Calculated properties

cubic perovskite Cl₃CsTl (space group Fm-3m) by PBEsol -> cell volume V (40 atoms) 1323 Å³, volume per atom 33.07 Å³
ZnSiN2 (space group R3m) by LDA -> cell volume V (hexagonal axes) 122.5 Å³, number of atoms in the cell 12
KO₂Sm (space group R-3m) by HSE06 -> cell volume V (hexagonal axes) 205.3 Å³, number of atoms in the cell 12
CMo₂Si₂Sr (space group P4/mmm) by PBEsol -> cell volume V (Z = 1) 97.01 Å³
MnNi₅RhTa (space group Pmmm) by PET-OMat-S (machine-learned potential) -> cell volume V (8 atoms) 98.13 Å³
LaNaO₂ (space group I4₁/amd) by r2SCAN -> cell volume V (Z = 4) 261.8 Å³, volume per atom 16.36 Å³
MgSe (space group P4₂/mnm) by PET-OMAD-S (machine-learned potential) -> cell volume V 218.2 Å³, number of atoms in the cell 8, volume per atom 27.28 Å³
Au2GaAlSe4 (space group I-42m) by PBEsol+D3(BJ) -> cell volume V 384.0 Å³, number of formula units Z 2, volume per atom 24.00 Å³
Ti8VB18 (space group R-3m) by r2SCAN -> cell volume V (hexagonal axes) 682.0 Å³, number of atoms in the cell 81
Ba₂F₂O₂Pt (space group I4/mmm) by MACE-MPA-0 (machine-learned potential) -> cell volume V (14 atoms) 252.7 Å³, volume per atom 18.05 Å³
Si₅Zr₃ (space group P-62m) by PBEsol -> cell volume V (8 atoms) 130.9 Å³
Ca₂CuO₃ (space group Immm) by PET-OMat-S (machine-learned potential) -> cell volume V 153.5 Å³, number of atoms in the cell 12, volume per atom 12.79 Å³